Calculated properties

| formula | space group | system | theory | result |
|---|---|---|---|---|
| half-Heusler NiYSb | - | +1.5% uniaxial strain along [001] | HSEsol | calculated E$_{g}$^dir 1.569 eV |
| Cs2LiVCl6 | Fm-3m | - | r2SCAN+rVV10 | density 3.52 g cm⁻³; decomposition energy ΔE$_{d}$ (compound minus competing phases) 23 meV atom⁻¹; cohesive energy 3.71 eV/atom |
| orthorhombic GaB$_{5}$N$_{4}$P$_{2}$ | Amm2 | at 1 GPa | r2SCAN+rVV10 | calculated bandgap energy 0.31 eV |
| tetragonal Pb$_{4}$Pt (001) surface | P4/nbm | - | GGA-PBE | electron work function 3.72 eV |
| rhombohedral MgGeN$_{2}$ (magnesium germanium nitride) | R$\bar{3}$m | - | GGA-PBEsol | cell volume per atom 9.5 Å³ per atom |
| tetragonal AlMo$_{2}$Si$_{3}$ | P4mm | - | r²SCAN | phonon-limited resistivity at 300 K along the most conductive direction (r2SCAN) 26.66 uOhm cm; resistivity anisotropy ρ$_{max}$/ρ$_{min}$ (r2SCAN) 3.19; ρ$_{ph}$(77 K) from Ziman's formula with r2SCAN 3.05 uOhm cm; temperature coefficient of the phonon-limited resistivity at 300 K in r2SCAN 0.407 % per K; r2SCAN Drude scattering time τ at 300 K 14.2 fs; plasma energy ħω_p (r2SCAN) 3.16 eV |
| hexagonal ScLiSi | P$\bar{6}$2m | - | GGA-PBE | compression modulus 69 GPa |
| LiCaSb | Pnma | - | HSE | calculated min. direct gap 1.23 eV |
| rhombohedral ZnBeS$_{2}$ | R3m | +1.5% uniaxial strain along [0001] | PET-MAD-S 1.6 (machine-learned potential) | cell volume per atom 17.1 Å³ per atom |
| LiAlSi | F-43m | -1% biaxial strain in the (110) plane | GGA-PBEsol | density 2.023 g cm⁻³; nearest-neighbor distance averaged over all atoms 2.539 Å; shortest Li–neighbor distance in the first coordination shell 2.541 Å; longest center-to-vertex distance in the Li coordination polyhedron 2.553 Å; strain component in the direction normal to (110) 0.433 % |
| TaWMoRh | F-43m | - | MACE-MPA-0 (machine-learned potential) | lowest zone-center optical phonon frequency (negative if imaginary) 112.5 cm⁻¹ |
| LiAlS2 | F-43m | P on S's site | the study of a defect (r2SCAN, against HSE06's band edges, with one trapped carrier's self-interaction removed) | defect formation energy for a midgap Fermi level, minimized over the allowed atomic chemical potentials -0.81 eV |
| trigonal WTiC | P3m1 | - | GGA-PBEsol | elastic-constant Debye temperature T$_{D}$ 487.2 K |
| hexagonal SnNiNb | P6$_{3}$mc | - | r²SCAN | ΔE$_{f}$ -0.20 eV/atom |
| orthorhombic CrVP | Pnma | - | r²SCAN | magnetic moment 0.00 μB/atom |
| RaZnOSe | Cmcm | - | HSE | calculated min. direct gap 2.68 eV |